Within PET-OMat-S (machine-learned potential), tetragonal SrLuFe₂O₅ (P4/mmm, no. 123) is found to have a unit cell volume (9 atoms) of 113.3 Å³.

tetragonal NbAs (I4₁md, no. 109) was studied in r²SCAN, where its unit cell volume (8 atoms) equals 140.8 Å³.

WCoSi (Cmcm) was studied in r²SCAN, where its unit cell volume equals 287.0 Å³ and its number of formula units Z equals 8.

rhombohedral Al₇N₂P₅ (R3m, no. 160) was studied in r2SCAN+D4, where its unit cell volume (hexagonal axes, Z = 3) equals 726.4 Å³.